DFT results

BiCr2GeO8 in Cmmm was studied in r2SCAN+U, where its C_abs/V of a small sphere in water (400–700 nm) equals 5.9 μm²/μm³ and its C_abs/V of a small sphere in water (700–1350 nm) equals 3.0 μm²/μm³.
Within DFT-r2SCAN, Ca3Zn2O5 in Cmc2_1 is found to have an atomic volume of 13 A^3/atom.
Within DFT-r2SCAN, GaAl3N4 in Cm is found to have a r2SCAN Boltzmann-transport lattice thermal conductivity κl along the best-conducting direction at 300 K of 172.89 W/m·K.
Within r2SCAN+U, VO in Pmmn is found to have a compliance coefficient S11 (0 K) of 3.84 1/TPa, a compliance coefficient S22 (0 K) of 2.53 1/TPa, a compliance coefficient S33 (0 K) of 5.02 1/TPa, a compliance coefficient S12 (0 K) of -0.21 1/TPa, a compliance coefficient S13 (0 K) of -2.30 1/TPa and a compliance coefficient S23 (0 K) of -0.28 1/TPa.
Eu2B5O9Cl in Pnn2 was studied in DFT-r2SCAN, where its mean Bader atomic volume of europium equals 19.1 Å3, its mean Bader atomic volume of boron equals 1.3 Å3, its mean Bader atomic volume of oxygen equals 14.1 Å3 and its mean Bader atomic volume of chlorine equals 32.3 Å3.
Within HSE06+BSE, Fr3LaF6 in I4/m (remark: doubtful) is found to have a lowest direct exciton binding energy of 1.292 eV and a refractive index n at 589 nm with electron-hole interaction of 1.562.
Within DFT-r2SCAN, W5Si2 in P4/nmm is found to have a formation energy from the elements of -0.1 eV per atom.
Within DFT-r2SCAN, the NiOsSb4 (1 1 0) surface in P2/m is found to have a meta-GGA (r2SCAN) adsorption energy for *H of -0.53 eV, a meta-GGA (r2SCAN) adsorption energy for *O of 1.10 eV and a r2SCAN adsorption energy of H relative to that of O of -1.63 eV.
Within DFT-r2SCAN, Rh4PdAl5 in P4/mmm (remark: metallic, and in good metals electrons carry most of the heat) is found to have a bulk/shear modulus ratio of 2.04, a speed of sound (longitudinal) of 6.46 km/s, a sound velocity vT (shear mode) of 3.51 km/s, an average speed of sound of 3.92 km/s, a Debye temperature of 491 K and a minimum lattice thermal conductivity κ_min of 1.3 W/m·K.
Within r2SCAN+rVV10, FeB (210) on top of LiF (100) is found to have a shortest interatomic distance across the interface of 2.71 Å and an interfacial dipole shift of 0.83 eV.
Within PBE0, Ba16Hf7RuO32 in P4/mmm (remark: the magnetic order is undecided) is found to have a net spin moment of 0.0 μ_B/atom.
SrSi7N10 in Pc (absolute temperature 300 K) was studied in DFT-r2SCAN, where its upper cut-off frequency enclosing 50% of the integrated spectral thermal conductivity κ(ω) equals 266 cm-1 and its upper cut-off frequency enclosing 90% of the integrated spectral thermal conductivity κ(ω) equals 550 cm-1.
Within DFT-r2SCAN, ZnBeS2 in R3m (absolute temperature 600 K) is found to have a frequency ω at which the normalized cumulative κL of 100 nm grains reaches 50% of 102 cm-1 and a frequency ω at which the normalized cumulative κL of 100 nm grains reaches 90% of 229 cm-1.
interfacial phosphorus impurity on silicon lattice sites, NiSi(001) on Si(001) (2D concentration of 1.12×10¹⁴ atoms per cm²) was studied in DFT-r2SCAN (remark: the contact is strongly strained; an idealized interface; this method failed its lab check), where its energy on the substitutional site in the interior of Si relative to the main interface site equals 0.90 eV, its relative energy (Si site in the 7th atomic layer of Si vs. main interface site) equals 0.69 eV, its substitutional impurity energy in the third atomic plane of silicon, referenced to the principal interface site equals 0.17 eV, its energy difference ΔE (substitutional site in the 2nd Si atomic plane minus main interfacial site) equals 0.02 eV, its substitutional impurity energy in the first atomic plane of silicon, referenced to the principal interfacial site equals 0.00 eV and its energy for Si-site substitution in the NiSi interior with respect to the main interfacial site equals 0.89 eV.
Within DFT-r2SCAN, TmRhIn in P-62m is found to have a formation energy from the elements of -0.9 eV per atom.
SrCuNb2O6F in I-4m2 was studied in DFT-r2SCAN, where its effective mass of conduction electrons within the a–b plane equals 0.39 mₑ.
stannite Cu2CdSiTe4 (biaxially strained by +3% in the (110) plane, cell otherwise fixed) was studied in DFT-PBEsol, where its frequency of the lowest Γ-point optical mode (negative values denote imaginary frequencies) equals 46.46 cm-1.
amorphous Zn71Ga15In14 oxide was studied in r2SCAN+rVV10 (remark: a learned potential made the glass), where its minimum thermal conductivity κ_min at 300 K from the Cahill model equals 0.93 W/m·K, its Cahill-Pohl minimum thermal conductivity at high temperature equals 1.0 W/m·K, its longitudinal acoustic velocity equals 5.03 km/s and its transverse sound velocity vt equals 2.48 km/s.
white tin (Sn) (+0.5% [001] uniaxial strain) was studied in DFT-r2SCAN, where its frequency of the lowest Γ-point optical mode (negative values denote imaginary frequencies) equals 49.29 cm-1.
Ca4BiAsBr2 in P2/m was studied in r2SCAN+rVV10 shifted to the HSE06 gap, where its refractive index along the b axis at 589 nm equals 2.75, its RI (589 nm, ⊥ bc plane) equals 2.84 and its c-axis refractive index at 589 nm equals 3.12.
Within r2SCANh, Zn16Si8O31S in P1 is found to have a formation energy from the elements of -2.2 eV per atom.
BiGaZrO5 in C2 was studied in r2SCAN+rVV10, where its theoretical band gap Eg equals 3.3 eV.
Within r2SCAN+rVV10, Cs2Ag2PbBr6 in C2/m is found to have a theoretical lowest direct energy gap with spin–orbit effects of 2.29 eV.
the RuCoNi (1 1 0) surface in I4mm (thickness t = 10.8 Å) was studied in DFT-HSE06 (remark: doubtful), where its WF equals 4.3 eV.
Within DFT-HSE06, Ba3Fe2NbO9 in P-3m1 is found to have a theoretical energy gap for one spin direction of 2.58 eV.
Cl on O's site in anhydrite (CaSO4) in Cmcm (site 8g at 0.17 0.51 0.25) was studied in r2SCAN with HSE06 band edges, where its unpaired electron count at charge +1 equals 0.00, its unpaired electron count at charge 0 equals 1 and its unpaired electron count at charge -1 equals 0.00.
MnGe(BO3)2 in R-3 was studied in r2SCAN+U and HSE06, where its wavenumber of the most intense infrared band equals 1245 cm-1, its intensity of the strongest IR band equals 5250 km/mol, its sum of IR intensities equals 8562 km/mol and its highest polar LO phonon frequency equals 1419 cm-1.
Within DFT-r2SCAN, the (110) surface of Lu3Ga5O12 in Ia-3d is found to have a surface energy γ of 2.0 J m⁻².
La3P2S in P-3m1 was studied in r2SCAN+rVV10, where its N(EF) equals 0.28 per eV per atom.
GaAlIn2PAs3 in Pmm2 was studied in DFT-HSE06, where its mass density equals 4.857 g/cm3, its average nearest-neighbor distance equals 2.478 Å, its a-axis length equals 4.117 Å, its b-axis lattice constant equals 8.260 Å, its c-axis length equals 5.852 Å and its average nearest-neighbor distance around Al (CN = 4) equals 2.471 Å.
NaLi2LaP2 in P-3m1 was studied in r2SCAN shifted to the HSE06 gap, where its refractive index extrapolated to infinite wavelength equals 2.97, its electronic contribution to the dielectric constant equals 8.85, its refractive index at a wavelength of 589 nm equals 3.80, its Δn(λ → ∞) equals 0.004, its birefringence (λ = 589 nm) equals 0.237 and its direct absorption onset at α = 1 μm⁻¹ equals 1.74 eV.
La3Ag9Zn2 in Immm was studied in DFT-r2SCAN, where its interband imaginary permittivity ε″ at 3 eV equals 5.5 and its interband imaginary permittivity ε″ at 5 eV equals 6.2.